We ran r2SCAN meta-GGA on orthorhombic Ti6Co5Cu [Immm, orthorhombic] and found that its net magnetic moment is 3.54 μB per formula unit. When orthorhombic MgNi4O6 [Cmcm, orthorhombic] is calculated with r2SCAN meta-GGA (remark: other calculations of this phase find no net moment), the net magnetic moment is 6.00 μB/formula unit. When monoclinic Dy3Co2Ge4 [C2/m, monoclinic] is calculated with r2SCAN meta-GGA (remark: 4f moments left out), the net magnetic moment is 0.00 μB/formula unit. We ran r2SCAN meta-GGA on monoclinic Tl2Cu2TeO6 [C2/m, monoclinic] and found that its net moment per formula unit is 0.00 μB. We ran r²SCANh on tetragonal CaCd11Zn4S16 [I-42m, tetragonal] and found that its magnetic moment is 0.00 μB per formula unit. We ran DFT (PBEsol) on EuTaO4 [C2/c] and found that its magnetic moment per formula unit is 6.0 μB. We ran r²SCAN-L on tetragonal SrPdMnGe2 [I-4m2, tetragonal] (remark: other calculations of this phase find no net moment) and found that its net moment per formula unit is 3.27 μB. When rhombohedral KN3 [R-3m, rhombohedral] is calculated with r2SCAN meta-GGA, the net magnetic moment is 0.00 μB per formula unit.